Calculated properties

cubic intermetallic Ca₃Ni₄Al₄ (I-43m, cubic) by r²SCAN -> reflectance at 450 nm 48 %, reflectance at 550 nm 47 %, reflectance at 633 nm 51 %, reflectance at 650 nm 52 %